CaAl2TiN4 (space group R-3m)
functional: hybrid DFT (HSE06)
enthalpy of formation: -1.31 eV atom⁻¹

(100)-oriented SnN2Se2 surface (space group C2/m), Se termination above N, from the bulk band edges
functional: r²SCAN+rVV10
E_vac − E_CBM: 5.49 eV